Calculated properties

Within PET-MAD-S 1.6 (machine-learned potential), SrZn2F6 in P-31m (remark: without LO-TO splitting) is found to have a highest-frequency Γ mode without LO–TO splitting of 448 cm⁻¹.